Calculated properties

HSE run on AuCdKS2 in P2/c, #13 finished: theoretical E_g (direct) = 3.42 eV, theoretical SOC-corrected band gap = 2.92 eV, theoretical SOC-corrected minimum direct gap = 3.32 eV